DFT results

According to r2SCAN+D3(BJ), bismuthinite (Bi2S3) (Pnma) (+1.5% biaxial strain in the (100) plane, other dimensions held) has a lowest zone-centre optic mode frequency (negative when imaginary) of 14.37 cm⁻¹. According to r2SCAN+rVV10, a-Si₄₄H₃₃N₂₃ (density 2.417 g/cm³) (remark: a learned potential made the glass; this method failed its lab check; its conductivities tend to be low) has a vibrational thermal conductivity at 100 K in the Allen–Feldman model of 0.381 W/m-K, a vibrational thermal conductivity at 150 K in the Allen–Feldman model of 0.534 W/m-K, a vibrational thermal conductivity at 200 K in the Allen–Feldman model of 0.639 W/m-K, a vibrational thermal conductivity at 250 K in the Allen–Feldman model of 0.715 W/m-K, a vibrational thermal conductivity at 400 K in the Allen–Feldman model of 0.843 W/m-K and a vibrational thermal conductivity at 500 K in the Allen–Feldman model of 0.887 W/m-K. According to DFT-r2SCAN, the (100) ZnCoS₂ surface (Pmc2₁) has a surface energy per unit area of 0.67 J m-2. At the DFT-r2SCAN level, Zr₂PdN (Cmcm) shows an energy width ΔE of the hyperbolic window of 0.00 eV and an average interband dielectric loss factor ε″ over the 800–2500 nm band of 28. According to DFT-r2SCAN, La₂RhPd (C2/m) has a lightness (L*) of 78, a redness (a*) of -3, a CIE 1976 b* coordinate of 3 and a C* (CIELAB color) of 4. At the r2SCAN+U level, RbTl₂UI₆ (R3) shows a per-atom electron population of the occupied Rb(4p) states of 6.0, a band center ε_4p − E_VBM of occupied Rb states of -11.26 eV, a per-atom electron population of the occupied Tl(6s) states of 2.0, a band center ε_6s − E_VBM of occupied Tl states of -4.92 eV, a per-atom electron population of the occupied Tl(6p) states of 0.9 and a per-atom electron population of the occupied U(6d) states of 1.8. At the r2SCAN + spin-orbit coupling level, free carriers (electrons) in zinc diselenite (Pbcn) shows a largest ratio of power factor to scattering time at room temperature of 5.8 ×10¹⁰ W/(m K² s), a largest ratio of power factor to scattering time at 600 K of 12 ×10¹⁰ W/(m K² s) and a largest ratio of power factor to scattering time at 900 K of 18 ×10¹⁰ W/(m K² s). According to r2SCAN+rVV10, Ba₂YInS₅ (Cmc2₁) has an elastic modulus c11 of 103 GPa, an elastic modulus c12 of 26.3 GPa, an elastic modulus c13 of 35.4 GPa, an elastic modulus c22 of 54.4 GPa, an elastic modulus c23 of 31.9 GPa and an elastic modulus c33 of 69.0 GPa. At the r2SCAN shifted to the HSE06 gap + spin-orbit coupling level, K₂UO₂S₂ (C2/m) shows a theoretical absorption onset relative to the band gap of 0.09 eV, a direct-transition absorption onset at α = 10 × 10⁴ cm⁻¹ of 2.71 eV, an α_direct at λ = 589 nm of 0.00 per μm and an ideal solar conversion efficiency of a 0.5 micron thick PV cell without phonon-assisted absorption of 13.5 %. At the DFT-r2SCAN level, the (100) surface of Na2WO4 (Fd-3m) shows an E_vac − E_VBM of 6.70 eV. According to DFT-r2SCAN, ordered Na₁.₅Li₁.₅As (Cmce) (temperature: 300) has a phonon thermal conductivity along the c axis at room temperature from r2SCAN Boltzmann transport calculations of 0.87 W/m-K. At the SevenNet-0 (machine-learned potential) level, Au₅InF₈ (I4̄m2) shows a lowest zone-centre optic mode frequency (negative when imaginary) of -93.52 cm⁻¹. At the TM level, Sr₂Mg₂PdPtSi₄ (C222) shows a cell volume per atom of 19.1 Å3/atom. According to r2SCAN with HSE06 band edges, a substitutional Mg impurity at the La site (Mg_La) in La₃CuO₂S₃ (Pnma) (4c lattice site at (0.29, 0.25, 0.39) in reduced coordinates) (remark: further charges may be stable) has a no. of unpaired electrons for defect charge 0 of 1 and a no. of unpaired electrons for defect charge -1 of 0.00. At the r2SCAN+U level, K₂LiFeO₃ (Cmme) shows a cell volume per atom of 14.7 Å3/atom. According to r2SCANh, KNbS₂ (P6₃/mmc) has a theoretical band-gap energy of 1.40 eV.